* LiRu2O4 (#62): r²SCAN hull distance 74 meV per atom, cohesive energy of the solid 4.95 eV per atom, total density of states (TDOS) at E_F 0.33 per eV per atom, bare electronic specific heat coefficient γ 5.39 mJ/(mol K²), calculated density 6.41 g/cc
* Cu3Sn with 3/30 substitution of Cu atoms by Ni and 2/10 substitution of Sn atoms by Zn: r²SCAN volume change relative to the constituent elements -8.87 %, formation energy (E_form) -0.0271 eV/atom, signed distance to the convex hull of competing phases (negative if stable) 0.037 eV/atom
* Nb5Rh (P2/m): PBEsol+DMFT electronic specific heat coefficient 14.028 mJ/(mol K²)
* TaFeP2 (#62): r²SCAN hull distance 93 meV per atom, cohesive energy of the solid 5.49 eV per atom, total density of states (TDOS) at E_F 0.41 per eV per atom, bare electronic specific heat coefficient γ 3.84 mJ/(mol K²), calculated density 8.95 g/cc, SOC-corrected formation energy -0.642 eV per atom
* VO(001) (#129), 17.9-Å-thick slab: PBEsol+DMFT electronic specific heat coefficient 10.492 mJ/(mol K²)
* CuAl2-type FeSn2, under +4.5% shear between [100] and [001]: PBEsol+DMFT electronic specific heat coefficient 45.33 mJ/(mol K²)
* B2 TaRu (Pm-3m), at 1.5 GPa: PBEsol+DMFT electronic specific heat coefficient 9.594 mJ/(mol K²)
* Gd5Si3C (#193): r²SCAN hull distance 80 meV per atom, cohesive energy of the solid 5.26 eV per atom, total density of states (TDOS) at E_F 0.61 per eV per atom, bare electronic specific heat coefficient γ 12.96 mJ/(mol K²), calculated density 7.11 g/cc